Ca$_{2}$MgZnN (space group P4/mmm)
functional: r2SCAN
unscreened plasma energy of free electrons: 3.24 eV
lowest plasmon: 9.31 eV
sunlight absorbed by an opaque piece: 47 %
daylight through a 10 nm film: 64 %
mean interband ε2 from 800 to 2500 nm: 22

Sn$_{2}$Pt$_{3}$S$_{5}$Se$_{5}$ (space group P3m1)
functional: rev-vdW-DF2
density of states within about 0.4 eV of the Fermi level: 0.191 states/eV per atom

LiTb$_{2}$Ir$_{2}$ (space group Immm)
functional: r²SCAN+rVV10
volume: 19.5 Å³/atom

Li$_{3}$Mn$_{4}$O$_{8}$ (space group C2/m)
functional: r²SCAN+U shifted to the HSE06 gap
refractive index at 589 nm (at 6° from a): 1.98
refractive index at 589 nm (at 28° from c): 2.22
refractive index at 589 nm (at 11° from b): 2.43

Y$_{4}$Ru$_{3}$Pd (space group P4/mmm)
functional: r2SCAN
field gradient Vzz (Pd): -5.14 ×10²¹ V/m²
field gradient's asymmetry (Pd): 0.00
quadrupole coupling size (Pd): 82.1 MHz
highest NQR line (Pd): 24.6 MHz

K$_{2}$NaInI$_{4}$ (space group P2/m), +0.75% strain applied along the [010] axis
functional: r2SCAN
lowest optical phonon at the zone centre (negative if imaginary): 27.61 cm⁻¹
mean electronic relative permittivity: 3.466
long-wavelength refractive index (mean over directions): 1.862

amorphous Al52Hf48 oxynitride with 44% N
functional: r²SCAN+rVV10
remark: a learned potential made the glass
density: 6.869 g/cm³
Young's modulus: 171.757 GPa
mean coordination of the cations: 5.016
mean bond length: 2.009 Å
formation energy: -2.553 eV/atom

monocarboaluminate (Ca$_{4}$Al$_{2}$(CO$_{3}$)(OH)$_{12}$·5H$_{2}$O)
functional: r²SCAN+rVV10 and r²SCAN
strongest infrared line: 2936 cm-1
strongest infrared line's intensity: 4329 km/mol
total infrared intensity: 36283 km/mol
highest polar longitudinal frequency: 3837 cm-1

Rb2CdCl4 (space group I4/mmm), interstitial Cl, in the growth that favours it most
functional: r²SCAN+rVV10 with HSE06 band edges
formation energy with Fermi level at valence band top (charge +1): 0.34 eV
formation energy with Fermi level at valence band top (charge 0): 1.58 eV
formation energy with Fermi level at valence band top (charge -1): 3.08 eV

Eu6CrSi2S14 (space group P3)
functional: r2SCAN
resistivity times mean free path along worst axis: 146 ×10⁻¹⁶ Ω m²
spin polarisation of current: 100 %

VCr8 (space group I4/mmm), (001) surface
functional: r2SCAN
surface energy: 2.47 J/m2

half-Heusler TiIrAs (space group F-43m)
functional: PBEsol
computed band gap: 0.86 eV

Ca$_{2}$MnNpO$_{6}$ (space group R-3)
functional: r²SCAN+U
nearest neighbours (Np–O): 2.08 Å
nearest neighbours (Mn–O): 2.13 Å
nearest neighbours (Ca–O): 2.32 Å

SmNiSi$_{2}$ (space group Cmcm)
functional: r2SCAN
reflectance (450 nm): 46 %
reflectance (550 nm): 49 %
reflectance (633 nm): 50 %
reflectance (650 nm): 50 %

K$_{2}$Si$_{4}$O$_{9}$ (space group P-1)
functional: r2SCAN
mean Bader basin volume (K): 20.7 Å³
mean Bader basin volume (Si): 2.8 Å³
mean Bader basin volume (O): 18.5 Å³

YNiGa$_{2}$Al$_{2}$ (space group Cmcm)
functional: r2SCAN
states at the Fermi level per eV per atom of its element (Y 4d): 0.49
states at the Fermi level per eV per atom of its element (Ni 3d): 0.26
states at the Fermi level per eV per atom of its element (Ga 4s): 0.056
states at the Fermi level per eV per atom of its element (Ga 4p): 0.26
states at the Fermi level per eV per atom of its element (Al 3p): 0.17

1T-Sc$_{2}$CCl$_{2}$
functional: PBEsol+U+SOC
remark: doubtful: the result may have an error that comes from the set-up or the analysis
hole mass (harmonic mean over directions): 1.054 m_e

Fm-3m BaF2(110) on P-3m1 TiS2(0001), fit 2
functional: r²SCAN+rVV10 with HSE06 band edges
valence offset (film less substrate): -2.32 eV
conduction offset (film less substrate): 5.90 eV

Au$_{2}$Se (space group P4/nmm)
functional: r²SCAN+rVV10
volume: 24.0 Å³/atom

YMg$_{8}$Pd$_{4}$ (space group I4/mmm)
functional: r2SCAN
shear modulus: 32.0 GPa
Young's modulus: 83.9 GPa
Poisson ratio: 0.31
density: 4.79 g/cm³
hydrostatic bulk modulus: 74.2 GPa
universal anisotropy index: 1.2

ordered Hg$_{0.5}$Cd$_{0.5}$Te (space group R3m), at T = 300 K
functional: r²SCAN+rVV10
lattice thermal conductivity: 1.1 W/(m K)
isotopically pure lattice thermal conductivity: 1.1 W/(m K)
lattice thermal conductivity in 100 nm grains: 0.78 W/(m K)
lattice thermal diffusivity: 0.94 mm²/s
isochoric heat capacity: 1.17 MJ/(m³ K)
heat capacity weighted anharmonic linewidth percent of frequency: 5.6

Pd5ZnP (space group P4/mmm)
functional: r2SCAN
volume: 14.7 Å³/atom

NaCdInCl$_{6}$ (space group P-31c)
functional: r²SCAN+rVV10
band centre from the valence band top (filled shells, Cl 3p): -1.21 eV

triclinic K$_{2}$Mo$_{4}$O$_{13}$
functional: r2SCAN
elastic constant (C11): 39.9 GPa
elastic constant (C12): 21.7 GPa
elastic constant (C13): 15.0 GPa
elastic constant (C22): 67.0 GPa
elastic constant (C23): 24.7 GPa
elastic constant (C33): 57.5 GPa